Compound, Symmetry, Theory, Mean interband ε2 from 800 to 2500 nm
Al4Ga2AgLa, P4/mmm, r2SCAN meta-GGA, 41